Calculations on Sr3TeS2 (P-3m1, #164) (gap: G0W0) with the Bethe-Salpeter equation (on r2SCAN's bands) yield a lowest singlet exciton binding energy from the Bethe–Salpeter equation of 0.283 eV.

With the Bethe-Salpeter equation (on r2SCAN's bands), we obtain for LiH (P63/mmc) a lowest singlet exciton binding energy from the Bethe–Salpeter equation of 0.480 eV, an energy offset ΔE of the lowest optically bright exciton from the lowest singlet state of 0.000 meV, a total oscillator strength f_tot of the first bright exciton of 3.89 per nm³ and a lowest bright exciton oscillator strength for optimally polarised light of 11.7 per nm³. As measured, LiH (phase not stated) has an exciton binding energy of 41 meV (single crystal, 78 K, 6Li isotope; from 1s-2s splitting, hydrogen-like formula, exciton reflection spectra).

Calculations on cubic perovskite cesium calcium chloride with the Bethe-Salpeter equation (on r2SCAN's bands) yield a lowest singlet exciton binding energy from the Bethe–Salpeter equation of 1.348 eV, an energy offset ΔE of the lowest optically bright exciton from the lowest singlet state of 92 meV, an energy difference ΔE between the first non-dark singlet state and the lowest singlet state of 92 meV, a total oscillator strength f_tot of the first bright exciton of 9.62 per nm³ and a lowest bright exciton oscillator strength for optimally polarised light of 9.6 per nm³.

With the Bethe-Salpeter equation (on r2SCAN's bands), we obtain for ordered BeGe0.5Si0.5N2 (Pm, #6) a lowest singlet exciton binding energy from the Bethe–Salpeter equation of 0.265 eV and an energy offset ΔE of the lowest optically bright exciton from the lowest singlet state of 0.000 meV.

Calculations on MgK2H2F2 (I4/mmm, #139) with the Bethe-Salpeter equation (on r2SCAN's bands) yield a lowest singlet exciton binding energy from the Bethe–Salpeter equation of 1.628 eV, an energy offset ΔE of the lowest optically bright exciton from the lowest singlet state of 0.000 meV, a total oscillator strength f_tot of the first bright exciton of 8.76 per nm³, a lowest bright exciton oscillator strength for optimally polarised light of 13.1 per nm³ and a singlet–triplet exchange splitting of the lowest exciton of 760.8 meV.

Calculations on calcium hydride bromide (P4/nmm, #129) with the Bethe-Salpeter equation (on r2SCAN's bands) yield a lowest singlet exciton binding energy from the Bethe–Salpeter equation of 0.519 eV, an energy difference ΔE between the first non-dark singlet state and the lowest singlet state of 73 meV and a singlet–triplet exchange splitting of the lowest exciton of 440.9 meV.

Calculations on trigonal lithium hexafluorozirconate with the Bethe-Salpeter equation (on r2SCAN's bands) yield a lowest singlet exciton binding energy from the Bethe–Salpeter equation of 3.351 eV and a singlet–triplet exchange splitting of the lowest exciton of 253.6 meV.

Calculations on InNa3SiO5 (Pna2_1, #33) (gap: G0W0) with the Bethe-Salpeter equation (on r2SCAN's bands) yield a lowest singlet exciton binding energy from the Bethe–Salpeter equation of 0.788 eV, an energy offset ΔE of the lowest optically bright exciton from the lowest singlet state of 546 meV, an energy difference ΔE between the first non-dark singlet state and the lowest singlet state of 0.000 meV and a singlet–triplet exchange splitting of the lowest exciton of 52.7 meV.

With the Bethe-Salpeter equation (on r2SCAN's bands), we obtain for Mg2NaKH3F3 (R32, #155) a lowest singlet exciton binding energy from the Bethe–Salpeter equation of 1.292 eV and a singlet–triplet exchange splitting of the lowest exciton of 501.8 meV.

With the Bethe-Salpeter equation (on r2SCAN's bands), we obtain for KNbO3 (R-3) a lowest singlet exciton binding energy from the Bethe–Salpeter equation of 1.483 eV, an energy offset ΔE of the lowest optically bright exciton from the lowest singlet state of 310 meV, a total oscillator strength f_tot of the first bright exciton of 1.64 per nm³, a lowest bright exciton oscillator strength for optimally polarised light of 2.5 per nm³ and a singlet–triplet exchange splitting of the lowest exciton of 183.0 meV.

With the Bethe-Salpeter equation (on r2SCAN's bands), we obtain for KHf2As3O12 (R-3c, #167) (gap: G0W0) a lowest singlet exciton binding energy from the Bethe–Salpeter equation of 1.134 eV, an energy offset ΔE of the lowest optically bright exciton from the lowest singlet state of 233 meV, an energy difference ΔE between the first non-dark singlet state and the lowest singlet state of 233 meV, a total oscillator strength f_tot of the first bright exciton of 0.21 per nm³, a lowest bright exciton oscillator strength for optimally polarised light of 0.3 per nm³ and a singlet–triplet exchange splitting of the lowest exciton of 327.0 meV.

Calculations on KCa2ScO4 (Cmmm) (gap: G0W0) with the Bethe-Salpeter equation (on r2SCAN's bands) yield a lowest singlet exciton binding energy from the Bethe–Salpeter equation of 0.640 eV and a singlet–triplet exchange splitting of the lowest exciton of 97.8 meV.

Calculations on sodium hexafluorohafnate (R3, #146) with the Bethe-Salpeter equation (on r2SCAN's bands) yield a lowest singlet exciton binding energy from the Bethe–Salpeter equation of 3.541 eV, an energy offset ΔE of the lowest optically bright exciton from the lowest singlet state of 383 meV, a total oscillator strength f_tot of the first bright exciton of 0.13 per nm³ and a singlet–triplet exchange splitting of the lowest exciton of 304.0 meV.

Calculations on InLi5O4 (P2/m, #10) with the Bethe-Salpeter equation (on r2SCAN's bands) yield a lowest singlet exciton binding energy from the Bethe–Salpeter equation of 0.699 eV, an energy offset ΔE of the lowest optically bright exciton from the lowest singlet state of 0.000 meV, a total oscillator strength f_tot of the first bright exciton of 1.89 per nm³, a lowest bright exciton oscillator strength for optimally polarised light of 5.7 per nm³ and a singlet–triplet exchange splitting of the lowest exciton of 364.5 meV.

Calculations on SnN2H6Br2 (Imm2, #44) with the Bethe-Salpeter equation (on r2SCAN's bands) yield a lowest singlet exciton binding energy from the Bethe–Salpeter equation of 0.689 eV, an energy offset ΔE of the lowest optically bright exciton from the lowest singlet state of 0.000 meV, a total oscillator strength f_tot of the first bright exciton of 4.37 per nm³, a lowest bright exciton oscillator strength for optimally polarised light of 13.1 per nm³ and a singlet–triplet exchange splitting of the lowest exciton of 360.9 meV.

With the Bethe-Salpeter equation (on r2SCAN's bands), we obtain for K2NH2Br (Cmm2, #35) a lowest singlet exciton binding energy from the Bethe–Salpeter equation of 0.965 eV, an energy offset ΔE of the lowest optically bright exciton from the lowest singlet state of 0.000 meV, a total oscillator strength f_tot of the first bright exciton of 0.70 per nm³, a lowest bright exciton oscillator strength for optimally polarised light of 2.1 per nm³ and a singlet–triplet exchange splitting of the lowest exciton of 292.7 meV.